Calculated properties

With DFT (r2SCAN), we obtain for AuAlSe2 in Cc a total magnetic moment per atom of 0.00 Bohr magnetons per atom.
With r²SCAN+U, we obtain for tetragonal Mn2Rb2HCl5 in P4/mmm, no. 123 a total magnetic moment per atom of 0.00 Bohr magnetons per atom.
With PBE0, we obtain for hexagonal strontium oxide in P6_3/mmc, no. 194 a total magnetic moment per atom of 0.00 Bohr magnetons per atom.
Calculations on trigonal Sn2HfO6 in P-31m, no. 162 with DFT (r2SCAN) yield a total magnetic moment per atom of 0.00 Bohr magnetons per atom.
Calculations on Na2Ca6N3 in R-3m with DFT (r2SCAN) yield a total magnetic moment per atom of 0.00 Bohr magnetons per atom.
With r²SCAN+rVV10, we obtain for trigonal TiTl2F6 in P-3m1, no. 164 a total magnetic moment per atom of 0.00 Bohr magnetons per atom.
With DFT (r2SCAN), we obtain for tetragonal NiBaSi3 in I4mm, no. 107 a total magnetic moment per atom of 0.00 Bohr magnetons per atom.
With DFT (r2SCAN), we obtain for monoclinic Tl3Al2F9·2H2O in C2, no. 5 a total magnetic moment per atom of 0.00 Bohr magnetons per atom.
With DFT (r2SCAN), we obtain for hexagonal GaRuTh in P-62m, no. 189 a total magnetic moment per atom of 0.00 Bohr magnetons per atom.
Calculations on ThSeS in P21/c with r²SCAN+rVV10 yield a total magnetic moment per atom of 0.00 Bohr magnetons per atom.
Calculations on CdFeCl4 in P-42c with r²SCAN+U (remark: the magnetic order is undecided) yield a total magnetic moment per atom of 0.67 Bohr magnetons per atom.
With DFT (PBEsol), we obtain for Cs3CuRhO5 in C2/m a total magnetic moment per atom of 0.00 Bohr magnetons per atom.
With rev-vdW-DF2, we obtain for hexagonal ZnNaP in P6_3/mmc, no. 194 a total magnetic moment per atom of 0.00 Bohr magnetons per atom.
With DFT (r2SCAN), we obtain for rhombohedral Bi2CsF7 in R-3m, no. 166 a total magnetic moment per atom of 0.00 Bohr magnetons per atom.
With DFT (PBEsol), we obtain for SrZrWN3 in P3m1 a total magnetic moment per atom of 0.00 Bohr magnetons per atom.
Calculations on trigonal AuRbC8 in P3m1, no. 156 with r²SCAN+rVV10 yield a total magnetic moment per atom of 0.00 Bohr magnetons per atom.
With hybrid DFT (HSE06), we obtain for Li4TiO4 in P-43m a total magnetic moment per atom of 0.00 Bohr magnetons per atom.
With DFT (r2SCAN), we obtain for hexagonal Ni3ScB2 in P6_222, no. 180 a total magnetic moment per atom of 0.00 Bohr magnetons per atom.
Calculations on Rb2InGaH4 in C2/m with DFT (r2SCAN) yield a total magnetic moment per atom of 0.00 Bohr magnetons per atom.
Calculations on trigonal ThCu2N2 in P-3m1, no. 164 with DFT (r2SCAN) yield a total magnetic moment per atom of 0.00 Bohr magnetons per atom.
Calculations on tetragonal AlZr2 in I4/mcm, no. 140 with DFT (r2SCAN) yield a total magnetic moment per atom of 0.00 Bohr magnetons per atom.
Calculations on trigonal Sn6BaCs2 in P-3m1, no. 164 with DFT (r2SCAN) yield a total magnetic moment per atom of 0.00 Bohr magnetons per atom.
Calculations on tetragonal InNi2Tb5 in I4/mcm, no. 140 with DFT (r2SCAN) (remark: 4f moments left out; the magnetic order is undecided) yield a total magnetic moment per atom of 0.04 Bohr magnetons per atom.
With DFT (LDA), we obtain for cubic PbSr in Pm-3m, no. 221 a total magnetic moment per atom of 0.00 Bohr magnetons per atom.